Calculated properties

| Crystal | Symmetry | Case | Functional | Remark | Result |
|---|---|---|---|---|---|
| TiGe₂ contact on AlN (0001) | - | - | r2SCAN with HSE06 band edges | this method failed its lab check | electron barrier 2.78 eV; hole barrier 2.83 eV |
| Cr₃PdB₃ | Cmcm, No. 63 | - | DFT (r2SCAN) | - | resistivity times mean free path along worst axis 61.9 ×10⁻¹⁶ Ω m² |
| VAs2O7 | P21 | at 600 K | r2SCAN+U | - | lattice thermal conductivity within one 100 nm grain (a) 1.9 W/(m K); lattice thermal conductivity within one 100 nm grain (b) 1.4 W/(m K); lattice thermal conductivity within one 100 nm grain (c) 1.5 W/(m K) |
| Sc₃RhIr₂ | P3̄m1, No. 164 | - | DFT (r2SCAN) | metallic, and in good metals electrons carry most of the heat | bulk over shear modulus 2.40; longitudinal sound speed 5.05 km/s; transverse sound speed 2.61 km/s; mean sound speed 2.92 km/s; Debye temperature 341 K; minimum lattice thermal conductivity 0.88 W/(m K) |
| pyrochlore Pr₂Pt₂O₇ | - | temperature: 300 | Boltzmann equation in r2SCAN+rVV10 | - | mean lattice thermal conductivity in r2SCAN with dispersion forces at 300 K 15.7 W/(m K); lattice thermal conductivity in its worst direction at 300 K by the Boltzmann equation in r2SCAN 15.67 W/(m K); ratio of the best direction's lattice thermal conductivity to the worst's at 300 K by the Boltzmann equation in r2SCAN 1.00; mean width of the phonons, as a share of their frequency, at 300 K by the Boltzmann equation in r2SCAN 1.40 %; share of the lattice thermal conductivity that is tunnelling between modes at 300 K by the Boltzmann equation in r2SCAN 3.00 % |
| CdHg₂Zn₂Se₅ | R3m, No. 160 | +3.6% biaxial strain in the (0001) plane, other dimensions held | HISS+SOC | - | computed band gap 0.9 eV |
| CaPtH₃ | C2/c, No. 15 | - | hybrid DFT (HSE06) | - | computed band gap 2.1 eV |
| bayerite ATH | P2₁/c, No. 14 | - | r2SCAN+rVV10 shifted to the HSE06 gap | - | onset of direct absorption at 1 per μm 7.65 eV; computed onset above band gap 0.06 eV; onset of direct absorption at 10 per μm 8.29 eV; direct absorption at 589 nm 0.00 per μm; efficiency of an ideal solar cell 0.5 μm thick by direct absorption 0.0 % |
| HoRhZn | Pnma | - | DFT (r2SCAN) | - | reflectance (450 nm) 54 %; reflectance (550 nm) 56 %; reflectance (633 nm) 57 %; reflectance (650 nm) 57 % |
| BiMoO₄F | C2/m, No. 12 | (201̄) surface plane, terminated by O over Bi, from the bulk band edges | DFT (r2SCAN) | - | surface electron affinity 3.4 eV |
| Ti4CrGe3 | I4/mcm | - | DFT (r2SCAN) | - | field gradient Vzz (Ti) -0.96 ×10²¹ V/m²; field gradient's asymmetry (Ti) 0.22; quadrupole coupling size (Ti) 5.76 MHz; highest NQR line (Ti) 1.23 MHz; field gradient Vzz (Cr) -1.09 ×10²¹ V/m²; field gradient's asymmetry (Cr) 0.35 |
| La2MnAgAs2O2 | P-4m2 | - | DFT (r2SCAN) | - | electrons per atom (filled shells, O 2p) 4.7; band centre from the Fermi level (filled shells, O 2p) -3.64 eV |
| Ba₃SrN₂F₂ | Cm, No. 8 | - | r2SCAN + SOC | The undoped crystal's own electrons and holes change the coefficient by 10 μV/K or more up to 10¹⁸ per cm³ at 900 K, and the second set's often at heavier doping and lower temperature too. Those values hang on the gap, and on giving electrons and holes the same relaxation time. r2SCAN usually makes a gap too narrow. HSE06 gives these bands a gap of 2.14 eV; The holes are so heavy that they may hop rather than move in bands, which the calculation assumes | undoped conductivity over relaxation time (900 K) 0.0043 ×10¹⁸ per Ω m s |
| clinopyroxene ZnSiO3 | C2/c | N on O's site, site 8f at 0.14 0.47 0.47 | r2SCAN with HSE06 band edges | - | zero phonon line (electron capture at charge 0) 3.19 eV; relaxation energy (electron capture at charge 0) 1.28 eV; mean phonon energy (electron capture at charge 0) 81 meV; lower bound on the Huang Rhys factor (electron capture at charge 0) 15.8; classical barrier to nonradiative capture (electron capture at charge 0) 0.71 eV; emission peak if radiative (electron capture at charge 0) 1.91 eV |
| GaAl₄N₅ | Imm2, No. 44 | - | DFT-PBEsol | - | shear modulus (Hill average) 116.5 GPa; Young's modulus (Hill average) 292.5 GPa; Poisson's ratio (Hill average) 0.255; Vickers hardness (empirical estimate) 17.59 GPa; longitudinal speed of sound in a polycrystal 9.585 km/s |
| La3BeInS7 | P63 | - | DFT (r2SCAN) | - | elastic constant (C11) 97.7 GPa; elastic constant (C12) 32.9 GPa; elastic constant (C13) 37.5 GPa; elastic constant (C33) 77.9 GPa; elastic constant (C44) 33.0 GPa |
| CuAu2Sn4 | C2/m | - | DFT (r2SCAN) | - | bulk modulus 74 GPa |
| CrN (100) with a Fe₃Si (110) overlayer | - | - | r2SCAN+rVV10 | this method failed a lab check: work of separation | work of separation 2.65 J/m² |
| NbFe₂Ru | F4̄3m, No. 216 | - | DFT (r2SCAN) | - | mean Bader basin volume (Nb) 13.0 Å³; mean Bader basin volume (Fe) 12.3 Å³; mean Bader basin volume (Ru) 17.8 Å³ |
| In₂HfBr₆ | R3̄, No. 148 | - | r2SCAN+rVV10 | - | mean Bader charge (In) 0.78 e; mean Bader charge (Hf) 2.31 e; mean Bader charge (Br) -0.65 e |
| Lu₅Sn₃O | P6₃/mcm, No. 193 | - | DFT (r2SCAN) | - | mean interband ε2 from 800 to 2500 nm 23 |
| Gd₂B₃C₂ | Cmmm, No. 65 | - | hybrid DFT (HSE06) | - | magnetic moment 2.1 μB/atom |
| calcium magnesium diphosphate | P1̄, No. 2 | (001) surface plane, terminated by 2 O over O, from the bulk band edges | DFT (r2SCAN) | - | surface electron affinity 1.7 eV |
| amorphous Al36Si34Y30 oxynitride with 11% N | - | - | r2SCAN+rVV10 | a learned potential made the glass | density 3.56 g/cm³ |